Computed values

| Formula | Symmetry | Theory | Result |
|---|---|---|---|
| Tm2Ni3Si5 | Ibam | r2SCAN | unit cell volume 580.4 Å³; number of atoms in the cell 40 |
| Mg2Zr2C | P-3m1 | r2SCAN | unit cell volume (Z = 1) 99.75 Å³ |
| Ta5Mo | P4/mmm | LDA | unit cell volume 101.2 Å³; number of formula units Z 1; volume per atom 16.87 Å³ |
| Ca3NTe | Pm-3m | r2SCAN | unit cell volume 113.5 Å³; number of formula units Z 1 |
| AuCuCoSn | Pmmm | SevenNet-0 (machine-learned potential) | unit cell volume 62.51 Å³; number of formula units Z 1 |
| BaSr4Y4 | I4/mmm | SevenNet-l3i5 (machine-learned potential) | unit cell volume (18 atoms) 763.9 Å³ |
| LiAgPb2Te2F2 | P-4m2 | HSE06 | cell volume V (Z = 1) 179.7 Å³ |
| MnCo2Pb | Fm-3m | rSCAN | unit cell volume (Z = 4) 222.2 Å³ |
| La3AgAl3 | C2/m | r2SCAN | unit cell volume 729.1 Å³; number of formula units Z 4 |
| RbLiBeCl4 | I222 | PBE | unit cell volume (14 atoms) 395.1 Å³ |
| Mg3Sc2Os | P4/mmm | SevenNet-0 (machine-learned potential) | cell volume V (Z = 1) 124.2 Å³; volume per atom 20.69 Å³ |
| RaBeCl4 | I4_1/a | r2SCAN+rVV10 | volume of the unit cell 634.1 Å³; number of atoms in the cell 24 |
| KNa8V3O3S9 | Cc | PBEsol | unit cell volume 2067 Å³; number of atoms in the cell 96 |
| CsCl-type TiZn | - | PBE | conventional cell volume (2 atoms) 31.15 Å³ |
| SnSiO4 | Cmmm | MACE-MPA-0 (machine-learned potential) | unit cell volume 122.6 Å³; number of atoms in the cell 12; volume per atom 10.21 Å³ |
| CaPd3Ge | P4mm | PBEsol | unit-cell volume 90.72 Å³; number of atoms in the cell 5; volume per atom 18.14 Å³ |
| CuZn2BS4 | I-42m | HSE06 | volume of the unit cell (16 atoms) 271.8 Å³; volume per atom 16.99 Å³ |
| Co3Pd | P-6m2 | EAM (force field) | unit-cell volume (Z = 1) 48.85 Å³ |
| KAlPCl7 | R3 | PBE | conventional cell volume (hexagonal axes) 1154 Å³; number of atoms in the cell 30 |
| TaN | P63mc | PW91 | unit-cell volume 52.79 Å³; number of formula units Z 2; volume per atom 13.20 Å³ |
| Ti2SnC MAX phase | P63/mmc | PBE+D3 | conventional cell volume 115.9 Å³; number of atoms in the cell 8 |
| S | Pbam | PBE+D3(BJ) | volume of the unit cell (4 atoms) 82.50 Å³ |
| MnHf3Se7 | P-3 | r2SCAN+U | cell volume V (22 atoms) 554.6 Å³ |
| fcc Pt | - | LDA | volume of the unit cell (4 atoms) 58.83 Å³ |